Simulation summary

crystal; space group; theory; cross-section at the first peak of the S K edge with a whole hole [Mb]; first peak of the S K edge with a whole hole [eV]; first inflection of the S K edge with a whole hole [eV]; tallest peak of the S K edge with a whole hole [eV]
Sc₂SBr₂; #166; r²SCAN, with a whole hole; 0.124; 2472.86; 2472.2; 2478.9